When Sr2ZrNbO6 in P4/mmm is calculated with PBEsol, the cell volume is 134.8 Å³, the number of atoms in the cell is 10 and the volume per atom is 13.48 Å³.

We ran r²SCAN on Cu9 Mg2 Nd1 in P63/mmc, hexagonal and found that its cell volume (24 atoms) is 348.5 Å³ and its volume per atom is 14.52 Å³.